Computed values

Within r2SCAN+rVV10, In7ZnBa2 in No. 115 is found to have a unit cell volume of 285.0 Å³ and a number of atoms in the cell of 10.
Within SCAN, orthorhombic U is found to have a conventional cell volume (4 atoms) of 74.69 Å³.
Within PET-OMat-S (machine-learned potential), Zr5AuSn3 in P63/mcm is found to have a unit-cell volume (Z = 2) of 396.3 Å³.
HfZn2O4 in No. 65 was studied in MACE-MPA-0 (machine-learned potential), where its volume of the unit cell (Z = 2) equals 171.6 Å³.